[r2SCAN] ScZrRu2 [Fm-3m]: mass per unit volume = 8.39 g cm⁻³, formation energy ΔE_cp relative to the most competing phases = -10 meV atom⁻¹, cohesive energy of the solid = 6.28 eV/atom, Fermi-level density of states = 0.39 per eV per atom
[r²SCAN+rVV10] amorphous Ge33As9Te58 (remark: a learned potential made the glass): dens. = 5.40 g cm⁻³
[r²SCAN+rVV10] amorphous Sn51In30W19 oxide (remark: a learned potential made the glass): mass density ρ_m = 6.787 g cm⁻³, modulus of elasticity = 108 GPa, mean cationic coordination number ⟨CN⟩ = 5.79, mean bond length = 2.063 Å, per-atom formation energy = -1.87 eV/atom
[r2SCAN] Sc8RuAg2 [C2/m]: mass per unit volume = 4.73 g cm⁻³, formation energy ΔE_cp relative to the most competing phases = 105 meV atom⁻¹, cohesive energy of the solid = 4.19 eV/atom, Fermi-level density of states = 0.98 per eV per atom
[r²SCAN+rVV10] silver gallium niobium sulfide (AgGaNb₂S₅) [No. 6]: mass per unit volume = 5.06 g cm⁻³, formation energy ΔE_cp relative to the most competing phases = 79 meV atom⁻¹, cohesive energy of the solid = 4.86 eV/atom, Fermi-level density of states = 0.07 per eV per atom
[PBEsol] Ba-Ca-Al-Bi compound BaCaAl₂Bi₄ [No. 74]: mass per unit volume = 7.602 g cm⁻³, mean nearest-neighbour distance = 3.095 Å, a-axis length = 6.634 Å, b = 6.860 Å, unit-cell edge length c = 20.49 Å, avg. NN distance at the Al site (12 neighbors) = 3.302 Å
[r2SCAN] YMg7 [Cmcm], no spin: mass per unit volume = 2.27 g cm⁻³, cohesive energy of the solid = 2.06 eV/atom, Fermi-level density of states = 0.519 per eV per atom
[r2SCAN] ScYO₂F₂ [No. 4]: mass per unit volume = 4.40 g cm⁻³, cohesive energy of the solid = 6.72 eV/atom
[r2SCAN] Mo5Si2As [I4/mcm]: mass per unit volume = 8.71 g cm⁻³, cohesive energy of the solid = 5.25 eV/atom, Fermi-level density of states = 0.768 per eV per atom
[r2SCAN] strontium molybdenum oxide (Sr₂Mo₃O₅) [No. 139]: mass per unit volume = 6.46 g cm⁻³, cohesive energy of the solid = 5.66 eV/atom, Fermi-level density of states = 0.254 per eV per atom
[r2SCAN] lutetium manganese silicide (LuMnSi₂) [No. 12]: mass per unit volume = 7.14 g cm⁻³, formation energy ΔE_cp relative to the most competing phases = 88 meV atom⁻¹, cohesive energy of the solid = 4.75 eV/atom, Fermi-level density of states = 0.44 per eV per atom
[r²SCAN+rVV10] a-Hf₂₀.₄La₁₇.₄O₅₂.₉N₉.₃ (remark: a learned potential made the glass): mass density ρ_m = 7.909 g cm⁻³, modulus of elasticity = 108.703 GPa, mean cationic coordination number ⟨CN⟩ = 6.317, mean bond length = 2.301 Å, per-atom formation energy = -3.418 eV/atom
[r²SCAN+rVV10] a-Si₂₀.₃Al₁₃.₄Zr₂.₅O₆₀N₃.₈ (remark: a learned potential made the glass): dens. = 2.87 g cm⁻³
[HSE06] lanthanum molybdenum selenide (La₆MoSe₁₂) [No. 148]: mass per unit volume = 5.513 g cm⁻³, mean nearest-neighbour distance = 2.770 Å, a-axis length = 12.65 Å, unit-cell edge length c = 12.23 Å, first-shell ⟨d⟩ at the Se site = 2.883 Å
[r2SCAN] Ni₈Ca₂CSb₄ [No. 121], spin-paired calculation: mass per unit volume = 7.13 g cm⁻³, cohesive energy of the solid = 4.14 eV/atom, Fermi-level density of states = 0.422 per eV per atom
[r2SCAN] nickel aluminum silicide (Ni₆AlSi) [No. 123]: mass per unit volume = 7.92 g cm⁻³, formation energy ΔE_cp relative to the most competing phases = -1 meV atom⁻¹, cohesive energy of the solid = 4.95 eV/atom, Fermi-level density of states = 0.66 per eV per atom